Computed values

crystal  space group  theory  result
TiFeCo2Ir2Ga2  P-4m2  r²SCAN  Ti-projected spin moment magnitude from a calculation with spin-orbit coupling 0.18 μ_B; Fe-projected spin moment magnitude from a calculation with spin-orbit coupling 3.16 μ_B; Co-projected spin moment magnitude from a calculation with spin-orbit coupling 1.54 μ_B; Ir-projected spin moment magnitude from a calculation with spin-orbit coupling 0.21 μ_B; total spin magnetic moment with spin-orbit coupling 6.00 μB per formula unit
CaPuIrO₆  P3̄1c  r²SCAN  Pu-projected spin moment magnitude from a calculation with spin-orbit coupling 2.33 μ_B; Ir-projected spin moment magnitude from a calculation with spin-orbit coupling 0.54 μ_B; O-projected spin moment magnitude from a calculation with spin-orbit coupling 0.15 μ_B
Na₃UO₄  I4/mmm  r2SCAN+U  U-projected spin moment magnitude from a calculation with spin-orbit coupling 0.78 μ_B
Mn₂Au₃  C2/m  r²SCAN  Mn-projected spin moment magnitude from a calculation with spin-orbit coupling 4.19 μ_B
Na3YPa2Se6  C2/m  r2SCAN+rVV10  Pa-projected spin moment magnitude from a calculation with spin-orbit coupling 1.20 μ_B
FePdPt6  P4/mmm  r²SCAN  Fe-projected spin moment magnitude from a calculation with spin-orbit coupling 3.52 μ_B; Pd-projected spin moment magnitude from a calculation with spin-orbit coupling 0.11 μ_B; Pt-projected spin moment magnitude from a calculation with spin-orbit coupling 0.28 μ_B; total spin magnetic moment with spin-orbit coupling 5.12 μB per formula unit
Fr₂VS₂  Ibam  r2SCAN+rVV10  V-projected spin moment magnitude from a calculation with spin-orbit coupling 2.04 μ_B
Rb₃PbF₆  P2₁/c  r²SCAN  Pb-projected spin moment magnitude from a calculation with spin-orbit coupling 0.18 μ_B
Fr2VI6  R-3m  r2SCAN+U+rVV10  V-projected spin moment magnitude from a calculation with spin-orbit coupling 1.98 μ_B; total spin magnetic moment with spin-orbit coupling 1.95 μB per formula unit
FeIr₃Zn₂  Cmmm  r²SCAN  Fe-projected spin moment magnitude from a calculation with spin-orbit coupling 3.35 μ_B
CoSb₂O₃Cl₂  P1̄  r2SCAN+U+rVV10  Co-projected spin moment magnitude from a calculation with spin-orbit coupling 2.56 μ_B
Tl₂ReF₆  P3̄m1  r²SCAN  Re-projected spin moment magnitude from a calculation with spin-orbit coupling 1.44 μ_B